B6 Sc2 Zn1 (#55) was studied in DFT-r2SCAN, where its magnetic moment equals 0.00 μB/formula unit. Ba23 Co7 K1 N1 O40 (#5) was studied in DFT-HSE06 (remark: the magnetic order is undecided), where its magnetic moment equals 5.00 μB/formula unit. GeTe (Pnma) was studied in r2SCAN+D4, where its total spin moment equals 0.00 μB per formula unit. Na2Ge(BO3)2 (R-3m) was studied in DFT-r2SCAN, where its magnetic moment per formula unit equals 0.00 μB. Within r2SCAN+rVV10, Br6 Cu1 Li1 Ti1 (#1) is found to have a magnetic moment of 0.00 μB per formula unit. F1 O1 Ti1 (#59) was studied in DFT-r2SCAN (remark: the magnetic order is undecided), where its net magnetic moment equals 0.00 μB/formula unit. Ni2 O5 Sn1 (#9) was studied in r2SCAN+U+rVV10, where its total spin moment equals 0.00 μB per formula unit. Ac3 Cu3 Sb4 (#220) was studied in r2SCAN+rVV10, where its magnetic moment equals 0.00 μB/formula unit. Within r2SCAN+rVV10, BiNi2InO6 (R3) is found to have a magnetic moment of 0.00 μB per formula unit. Within DFT-r2SCAN, InSnI4 (P1) is found to have a net magnetisation of 0.00 μB per formula unit. Ag3 Co1 Ni2 Pt6 (#6) was studied in DFT-HSE06 (remark: another spin order may be lower), where its net magnetisation equals 6.40 μB per formula unit. Within r2SCAN+U, Bi1 Co3 Li2 O8 (#166) is found to have a magnetic moment per formula unit of 0.00 μB.